1. hexagonal BSb (P6₃/mmc, No. 194): rev-vdW-DF2 cell volume 93.02 Å³, number of atoms in the cell 4
2. LuRhH6 (R-3m): DFT-PBEsol volume of the conventional unit cell (hexagonal axes, 24 atoms) 181.9 Å³, volume per atom 7.578 Å³
3. trigonal Co₃CuInSn (P3m1, No. 156): DFT-r2SCAN volume of the unit cell (Z = 1) 80.56 Å³
4. tetragonal LiAl₅Te₄ (I-4, No. 82): r2SCAN+rVV10 volume of the unit cell 589.0 Å³, number of formula units Z 2
5. monoclinic PoSeS (Cm, No. 8): r2SCAN+D4 volume of the conventional unit cell (Z = 2) 171.1 Å³
6. tetragonal RhPdSb (P4/nmm, No. 129): DFT-r2SCAN cell volume (Z = 2) 105.6 Å³, volume per atom 17.60 Å³
7. rhombohedral Na₃PSe₃S (R3m, No. 160): DFT-PBEsol volume of the unit cell (hexagonal axes) 554.6 Å³, number of formula units Z 3
8. triclinic LiMoO(PO₄) (P-1, No. 2): r2SCAN+U unit cell volume (32 atoms) 368.0 Å³
9. tetragonal IrRhAl₂ (P4/mmm, No. 123): PET-OMAD-S (machine-learned potential) cell volume 52.93 Å³, number of atoms in the cell 4
10. tetragonal BaCaAsF (P4/nmm, No. 129): r2SCAN+SOC unit cell volume (8 atoms) 214.2 Å³
11. Cr5Ru3 (Cmmm): DFT-PBEsol volume of the conventional unit cell 196.2 Å³, number of atoms in the cell 16
12. trigonal Au₂In₂Sb (P-3m1, No. 164): r2SCAN+rVV10 cell volume 118.2 Å³, number of formula units Z 1, volume per atom 23.64 Å³